Computed values

Within r²SCAN, ZnMg23Sb4As4N8 in Amm2 is found to have a net magnetic moment of 0.00 μB/formula unit.
Within HSE06, Mn2S3 in R-3c is found to have a total spin moment of 0.00 μB per formula unit.